monoclinic ordered Mo0.75W0.25Se3 in Cm, #8 was studied in rev-vdW-DF2, where its volume of the conventional unit cell equals 861.0 Å³, its number of atoms in the cell equals 32 and its volume per atom equals 26.91 Å³.

RbIn4 in I4/mmm was studied in r²SCAN, where its cell volume V equals 309.7 Å³ and its number of formula units Z equals 2.

trigonal K2CuCoH6 in P-3m1, #164 was studied in SevenNet-l3i5 (machine-learned potential), where its volume of the conventional unit cell (Z = 1) equals 128.4 Å³.

Within r²SCAN, Y2IrAuIn4 in Amm2 is found to have a cell volume (Z = 2) of 356.2 Å³.

Within r2SCAN+rVV10, triclinic KAu(IO3)4 in P1, #1 is found to have a unit cell volume (18 atoms) of 281.5 Å³ and a volume per atom of 15.64 Å³.

Pb4Hg2Se2TeS3 in C2 was studied in SevenNet-0 (machine-learned potential) (remark: doubtful: it relaxed to a cell whose proportions differ from the given one's by over 8%), where its unit cell volume equals 722.1 Å³ and its number of atoms in the cell equals 24.

Within SOGGA, tetragonal Ag2ZnSnTe4 in I-4, #82 is found to have a conventional cell volume (16 atoms) of 491.8 Å³.

Within HSE06, trigonal Cr4Zn2CAs in P-3m1, #164 (remark: doubtful: the cell isn't fully relaxed) is found to have a volume of the unit cell of 114.7 Å³, a number of atoms in the cell of 8 and a volume per atom of 14.34 Å³.